AgC3O5N5 (P21/c, no. 14) by r²SCAN shifted to the HSE06 gap → real part of the refractive index for E ∥ b at 589 nm 1.91, refractive index n at 589 nm for polarisation normal to (100) 1.97, refractive index n_c at 589 nm 2.22